Simulation summary

r2SCAN+rVV10 gives NaAgRe2O8 [I-4] a total magnetic moment of 0.00 μB per formula unit.
DFT-r2SCAN gives Nb2CP MAX phase a total magnetic moment of 0.00 μB per formula unit.